PBEsol run on Ba2OsH6 (Fm-3m) finished: lowest zone-center optical phonon frequency (negative if imaginary) = 99.13 1/cm
SevenNet-l3i5 (machine-learned potential) run on Nb3TiC2Ge2 (P3m1) finished: lowest zone-center optical phonon frequency (negative if imaginary) = 73.61 1/cm
r²SCAN run on tetragonal Ni-Be compound Ni2Be (I4/mmm, tetragonal) finished: theoretical density = 7.57 g/cc, E_compound − E_competing phases = 30 meV atom⁻¹, cohesive energy = 4.65 eV/atom, DOS at the Fermi level = 0.52 per eV per atom
r²SCAN run on Li4NH (I41/a), (100) surface finished: γ_surf = 0.69 J/m^2